[r2SCAN+rVV10] P63/mmc Nb2GaC(0001) on I4/mcm TiSb2(112): work of separation W_sep = 3.48 J/m², d_min (film–substrate) = 2.77 Å, ΔΦ (film relative to the substrate) = 0.218 eV
[r2SCAN meta-GGA] Nb7Co6 (R-3m): density ρ = 8.92 g/cm3
[r2SCAN meta-GGA] Zr2IrZn (Amm2): resistivity × MFP, worst axis = 44.3 ×10⁻¹⁶ Ω m²
[r2SCAN+rVV10] RbNbOBr4 (C2): hole band mass in a direction inclined at 11° to [100] = 3.4 m₀, m* of holes at 11° from the normal to (001) = 4.1 m₀, hole mass along the b-axis = 6.8 m₀
[HSE06 hybrid DFT] C19H14FNO2 (P-1): theoretical band-gap energy = 3.28 eV
[r2SCAN meta-GGA] Sc46Ta15Ag47 (Fm-3m): E_form = -0.14 eV atom⁻¹
[r2SCAN meta-GGA] ScZrIr2Ga4 (Amm2): magnitude of the Zr quadrupole coupling constant = 37.8 MHz, frequency of the uppermost Zr NQR line = 10.6 MHz
[r2SCAN meta-GGA] half-Heusler ScPdBi: energy above the convex hull = 0.0 meV atom⁻¹, cohesive energy = 4.38 eV atom⁻¹, density ρ = 8.84 g/cm3, SOC-corrected formation energy = -0.865 eV atom⁻¹
[r2SCAN meta-GGA] Cu2SnSeS2 (Cmc21), at T = 300 K: phonon frequency below which 50% of the heat is carried for a grain size of 100 nm = 44 cm-1, phonon frequency below which 90% of the heat is carried for a grain size of 100 nm = 76 cm-1
[r2SCAN with HSE06 band edges] Ti3W(PO4)6 (R3), Cl substitutional on O, Wyckoff 9b, (x, y, z) = (0.18, 0.72, 0.83) (remark: further charges may be stable): photoluminescence linewidth at room temperature for recombination of a valence-band hole with the defect in charge state 0 = 0.73 eV
[r2SCAN + spin-orbit coupling] Fe3Rh4In (P4/mmm): net spin magnetization = 1.38 T
[PET-OMat-S (machine-learned potential)] Mg2Zn3CdS2Se4 (P1), -3% biaxial strain in the (100) plane: lowest Γ-point phonon frequency excluding acoustic modes (imaginary reported as negative) = 48.89 cm-1